We ran HSE06 with spin–orbit coupling on ZnS0.9375Te0.0625/Ge on AlAs0.25P0.75(110) and found that its VBM of ZnS0.9375Te0.0625 relative to Ge is -1.918 eV, its calculated band gap Eg of ZnS0.9375Te0.0625 is 2.658 eV and its calculated band gap Eg of Ge is 0.493 eV.
We ran a dielectric-dependent hybrid with spin–orbit coupling on the junction between β-(Al0.125Ga0.875)2O3 and β-(In0.125Ga0.875)2O3 on a (001) β-Ga2O3 substrate (remark: this method failed a lab check: barrier for holes) and found that its VBM of β-(Al0.125Ga0.875)2O3 relative to β-(In0.125Ga0.875)2O3 is -0.00738 eV.
When Al0.0625Ga0.9375N/Al0.25Ga0.75N on Al0.0625Ga0.9375N(0001) is calculated with HSE06 with spin–orbit coupling (remark: this method failed a lab check: barrier for holes), the VBM of Al0.0625Ga0.9375N relative to Al0.25Ga0.75N is 0.139 eV.
We ran a dielectric-dependent hybrid with spin–orbit coupling on LaInO3/Ba0.5Sr0.5TiO3 on NdScO3(001) and found that its VBM of LaInO3 relative to Ba0.5Sr0.5TiO3 is -0.178 eV, its calculated band gap Eg of LaInO3 is 4.91 eV and its calculated band gap Eg of Ba0.5Sr0.5TiO3 is 3.18 eV.
When ZnTe/In0.125Al0.875As0.125P0.0625Sb0.8125 on GaAs0.125Sb0.875(110) is calculated with HSE06 with spin–orbit coupling, the VBM of ZnTe relative to In0.125Al0.875As0.125P0.0625Sb0.8125 is -0.410 eV, the calculated band gap Eg of ZnTe is 2.01 eV and the calculated band gap Eg of In0.125Al0.875As0.125P0.0625Sb0.8125 is 1.35 eV.
We ran HSE06 with spin–orbit coupling on Hg0.125Mg0.875S0.75Te0.25/InP on InP(110) and found that its VBM of Hg0.125Mg0.875S0.75Te0.25 relative to InP is -0.659 eV, its calculated band gap Eg of Hg0.125Mg0.875S0.75Te0.25 is 2.327 eV and its calculated band gap Eg of InP is 1.384 eV.
When In0.1875Al0.8125As0.5P0.5/GaAs on GaAs(001) is calculated with HSE06 with spin–orbit coupling, the VBM of In0.1875Al0.8125As0.5P0.5 relative to GaAs is -0.682 eV, the calculated band gap Eg of In0.1875Al0.8125As0.5P0.5 is 2.020 eV and the calculated band gap Eg of GaAs is 1.304 eV.
We ran a dielectric-dependent hybrid with spin–orbit coupling on β-Al0.75In0.25GaO3/β-Al0.75Ga1.25O3 on β-Al0.75In0.25GaO3(−201) (remark: this method failed a lab check: barrier for holes) and found that its VBM of β-Al0.75In0.25GaO3 relative to β-Al0.75Ga1.25O3 is 0.157 eV.
We ran HSE06 with spin–orbit coupling on the junction between ZnSTe (Te fraction 0.125) and AlGaP (Al fraction 0.1875) on a (110) ZnS0.875Te0.125 substrate and found that its VBM of ZnS0.875Te0.125 relative to Al0.1875Ga0.8125P is -0.481 eV, its calculated band gap Eg of ZnS0.875Te0.125 is 2.621 eV and its calculated band gap Eg of Al0.1875Ga0.8125P is 2.231 eV.
When the junction between SrZrO3 and Sr0.5Pb0.5ZrO3 on a (001) NdScO3 substrate is calculated with a dielectric-dependent hybrid with spin–orbit coupling, the VBM of SrZrO3 relative to Sr0.5Pb0.5ZrO3 is -1.41 eV, the calculated band gap Eg of SrZrO3 is 5.88 eV and the calculated band gap Eg of Sr0.5Pb0.5ZrO3 is 4.09 eV.
When Al0.6875Ga0.3125N/Al0.9375Ga0.0625N on GaN(0001) is calculated with HSE06 with spin–orbit coupling (remark: this method failed a lab check: barrier for holes), the VBM of Al0.6875Ga0.3125N relative to Al0.9375Ga0.0625N is 0.078 eV.
We ran a dielectric-dependent hybrid with spin–orbit coupling on the junction between La0.5Y0.5Al0.75Sc0.25O3 and PbTiO3 on a (001) SrTiO3 substrate and found that its VBM of La0.5Y0.5Al0.75Sc0.25O3 relative to PbTiO3 is -1.333 eV, its calculated band gap Eg of La0.5Y0.5Al0.75Sc0.25O3 is 6.891 eV and its calculated band gap Eg of PbTiO3 is 2.410 eV.
When the junction between Ba0.5Pb0.5TiO3 and BaTiO3 on a (001) NdScO3 substrate is calculated with a dielectric-dependent hybrid with spin–orbit coupling, the VBM of Ba0.5Pb0.5TiO3 relative to BaTiO3 is 0.555 eV, the calculated band gap Eg of Ba0.5Pb0.5TiO3 is 2.615 eV and the calculated band gap Eg of BaTiO3 is 3.153 eV.
We ran a dielectric-dependent hybrid with spin–orbit coupling on the junction between YAl0.25In0.75O3 and PbHfO3 on a (001) BaHf0.5Ge0.5O3 substrate and found that its VBM of YAl0.25In0.75O3 relative to PbHfO3 is -0.783 eV, its calculated band gap Eg of YAl0.25In0.75O3 is 5.138 eV and its calculated band gap Eg of PbHfO3 is 3.460 eV.
We ran HSE06 with spin–orbit coupling on the junction between Zn0.375Cd0.625S0.0625Se0.9375 and AlAsSb (Sb fraction 0.5) on a (110) ZnS0.3125Te0.6875 substrate and found that its VBM of Zn0.375Cd0.625S0.0625Se0.9375 relative to AlAs0.5Sb0.5 is -1.01 eV, its calculated band gap Eg of Zn0.375Cd0.625S0.0625Se0.9375 is 1.66 eV and its calculated band gap Eg of AlAs0.5Sb0.5 is 1.47 eV.
We ran HSE06 with spin–orbit coupling on the junction between InGaAs (In fraction 0.6875) and ZnTe on a (110) MgS0.5Te0.5 substrate and found that its VBM of In0.6875Ga0.3125As relative to ZnTe is 0.143 eV, its calculated band gap Eg of In0.6875Ga0.3125As is 0.230 eV and its calculated band gap Eg of ZnTe is 2.007 eV.
When the junction between AgNbO3 and KTa0.5Nb0.5O3 on a (001) AgNbO3 substrate is calculated with a dielectric-dependent hybrid with spin–orbit coupling, the VBM of AgNbO3 relative to KTa0.5Nb0.5O3 is 0.878 eV, the calculated band gap Eg of AgNbO3 is 2.263 eV and the calculated band gap Eg of KTa0.5Nb0.5O3 is 3.363 eV.
When the junction between K0.5Ag0.5Nb0.5Sb0.5O3 and KNbO3 on a (001) SrTiO3 substrate is calculated with a dielectric-dependent hybrid with spin–orbit coupling, the VBM of K0.5Ag0.5Nb0.5Sb0.5O3 relative to KNbO3 is 0.035 eV, the calculated band gap Eg of K0.5Ag0.5Nb0.5Sb0.5O3 is 4.047 eV and the calculated band gap Eg of KNbO3 is 2.983 eV.
When Ca0.5Pb0.5Hf0.5Ti0.5O3/SrSnO3 on KTaO3(001) is calculated with a dielectric-dependent hybrid with spin–orbit coupling, the VBM of Ca0.5Pb0.5Hf0.5Ti0.5O3 relative to SrSnO3 is 1.933 eV, the calculated band gap Eg of Ca0.5Pb0.5Hf0.5Ti0.5O3 is 3.194 eV and the calculated band gap Eg of SrSnO3 is 4.530 eV.
We ran HSE06 with spin–orbit coupling on the junction between AlGaN (Al fraction 0.875) and AlN on a (10−10) Al0.8125Ga0.1875N substrate (remark: this method failed a lab check: barrier for holes) and found that its VBM of Al0.875Ga0.125N relative to AlN is 0.110 eV.
We ran HSE06 with spin–orbit coupling on the junction between In0.625Al0.3125Ga0.0625P and In0.3125Al0.6875As0.3125P0.6875 on a (001) GaAs substrate and found that its VBM of In0.625Al0.3125Ga0.0625P relative to In0.3125Al0.6875As0.3125P0.6875 is 0.070 eV, its calculated band gap Eg of In0.625Al0.3125Ga0.0625P is 2.174 eV and its calculated band gap Eg of In0.3125Al0.6875As0.3125P0.6875 is 2.042 eV.
We ran HSE06 with spin–orbit coupling on the junction between AlGaN (Al fraction 0.375) and AlGaN (Al fraction 0.25) on a (0001) GaN substrate (remark: this method failed a lab check: barrier for holes) and found that its VBM of Al0.375Ga0.625N relative to Al0.25Ga0.75N is -0.056 eV.
We ran a dielectric-dependent hybrid with spin–orbit coupling on the junction between LaAl0.5Sc0.5O3 and K0.5Na0.5TaO3 on a (001) BaSn0.25Ti0.75O3 substrate and found that its VBM of LaAl0.5Sc0.5O3 relative to K0.5Na0.5TaO3 is -0.00307 eV, its calculated band gap Eg of LaAl0.5Sc0.5O3 is 6.21 eV and its calculated band gap Eg of K0.5Na0.5TaO3 is 3.78 eV.
When the junction between Zn0.875Mg0.125Se0.6875Te0.3125 and AlPSb (Sb fraction 0.75) on a (110) InP substrate is calculated with HSE06 with spin–orbit coupling, the VBM of Zn0.875Mg0.125Se0.6875Te0.3125 relative to AlP0.25Sb0.75 is -0.898 eV, the calculated band gap Eg of Zn0.875Mg0.125Se0.6875Te0.3125 is 1.824 eV and the calculated band gap Eg of AlP0.25Sb0.75 is 1.117 eV.